Simulation summary

Crystal, Space group, System, Theory, Result
CaNiC, P42/mmc, lattice fixed to that of CaNiN, SOGGA, density of states within about 0.2 eV of the Fermi level 0.410 states/eV per atom; largest spin moment on one atom 0.000 μB
Ta5Cu3, P4/mmm, -, PBEsol, density of states within about 0.2 eV of the Fermi level 0.722 states/eV per atom